First-principles data

formula & functional & remark & Schottky barrier to the valence band [eV] \\
\hline
Fm-3m Pd(100) on I23 Bi12GeO20(100) & r2SCAN+rVV10 with HSE06 band edges & this method failed a lab check: a barrier's change between two metals on one substrate & 2.00 \\